DFT results

GaAuGeSe4 [I-4, tetragonal] by vdW-DF-C09 -> compression modulus 43 GPa
Ba2LaTaO6 [R-3], -0.5% biaxial strain in the (11-20) plane by DFT-HSE06 -> mean atomic volume 16.0 Å³ per atom
tetragonal antiperovskite Cr3AsN by r2SCAN + SOC -> MAE/V -0.60 MJ/m³, MCA energy -0.074 meV per magnetic atom, spin-only saturation magnetization μ₀M_s 0.20 T
Rh2UGe2 [P4/nmm, tetragonal] by DFT-r2SCAN (remark: not the ground state; doubtful) -> mean atomic volume 17.7 Å³ per atom
Ti5B2P [I4/mcm] by DFT-r2SCAN -> average Bader charge of Ti 1.17 e, average Bader charge of B -1.80 e, average Bader charge of P -2.22 e
In8CoLa2 [P4/mmm, tetragonal] by DFT-r2SCAN -> shear elastic modulus 34.9 GPa, elastic modulus (E) 87.4 GPa, transverse contraction ratio 0.25, crystal density 7.62 g/cm3, bulk modulus 59.0 GPa, A^U 0.06
BaSbO2Cl [Cmcm], Eu on Sb's site by r2SCAN with HSE06 band edges (remark: further charges may be stable) -> trap level Et − Ev (-/0) 2.34 eV, trap depth Ec − Et (-/0) 1.64 eV
C15H9NO4S [P-1, triclinic] by r2SCAN+rVV10 -> effective hole mass along a direction 6° from the a axis 4.5 m0, hole mass 14° off the (010) normal 21 m0
W2Ta [Fd-3m, cubic] by DFT-PBEsol -> compression modulus 275 GPa
Hg8STe7 [Fmm2], V substituting for Hg (site 2 of 4), 1 in 16 by DFT-PBEsol -> substitutional energy 0.84 eV
CaF2(110)/trigonal SiO2(10-10) by r2SCAN+rVV10 -> minimum interfacial distance 1.60 Å
P-43m Cu3NbS4(100) on I-4 Cu2ZnSnS4(001) by r2SCAN+rVV10 with HSE06 band edges -> barrier height for holes going from Cu3NbS4 to Cu2ZnSnS4 -1.15 eV, barrier height for electrons going from Cu2ZnSnS4 to Cu3NbS4 0.0999 eV
In2BaTe4 [Cccm, orthorhombic], mobile electrons by HSE06 + SOC -> Seebeck coefficient α for a doping density of 1e+18/cm³ at 300 K -330 μV/K, Seebeck coefficient α for a doping density of 1e+19/cm³ at 300 K -151 μV/K, Seebeck coefficient α for a doping density of 1e+20/cm³ at 300 K -65 μV/K
Rh3H8 [Pm-3m, cubic] by DFT-r2SCAN -> unscreened plasma energy of the conduction electrons 3.85 eV, lowest bulk plasmon energy 21.23 eV, plasmonic quality factor −ε1/ε2 at 633 nm 0.49, solar absorptance αs (opaque) 46 %, light transmittance τv of a 10 nm layer 36 %, mean interband ε″ (800–2500 nm) 21
RbLi3(NO3)4 [R32] by DFT-r2SCAN -> energy separation ΔE to the next valence band 0.44 eV
BaCaSn2 [Cmcm] by DFT-r2SCAN -> DOS at EF 0.32 per eV per atom